Formula; Space group; Case; Method; Sommerfeld coefficient γ [mJ/(mol K²)]
V-W compound V2W; No. 164; -; PBEsol+DMFT; 12.759
hafnium zirconium palladium arsenide (HfZr2Pd4As4); No. 6; -; PBEsol+DMFT; 2.36
cesium titanium selenide (CsTiSe2); No. 15; under biaxial strain of -3% in the (100) plane, other dimensions fixed; PBEsol+DMFT; 20.536
Ta-Co-Al compound Ta2Co2Al; No. 127; (100) facet, 6.8 Å thin film; PBEsol+DMFT; 9.410
Ti-Ir-Pt-Au compound TiIrPtAu; No. 47; fixed TiIrPtNi cell; PBEsol+DMFT; 2.608
Ru-Co-Ni compound RuCoNi2; No. 166; (10-10) facet, 4.4 Å thin film; PBEsol+DMFT; 73.80
V-Al compound V3Al; No. 223; -; PBEsol+DMFT; 33.176
strontium titanium hydride (SrTiH4); No. 166; external pressure of 8 GPa; PBEsol+DMFT; 6.270
Co-Ni-Zn compound CoNi2Zn; No. 139; -; PBEsol+DMFT; 134.44
MoH; P63/mmc; -; PBEsol+DMFT; 2.272
Co; Fm-3m; (111) surface, 10.0 Å film; PBEsol+DMFT; 14.20
Ti-Ag compound TiAg5; No. 65; fixed MnAg5 cell; PBEsol+DMFT; 26.088
Hf4Ir4Co4Zn3In; No. 215; -; PBEsol+DMFT; 37.15
calcium lanthanum cobalt arsenide (CaLaCo4As4); No. 123; (101) facet, 11.1 Å thin film; PBEsol+DMFT; 33.17
Ti-Nb-Pd compound TiNbPd4; No. 65; -; PBEsol+DMFT; 6.498
Ag-Cu-Al compound Ag2Cu3Al; -; (001) slab, ~13 Å thick, indexed on the ordered crystal's axes, outermost Ag replaced by Ni; PBEsol+DMFT; 10.470